| compound | symmetry | theory | bulk modulus [GPa] |
|---|---|---|---|
| In(SeO3)F | P21/m | r²SCAN | 74.5 |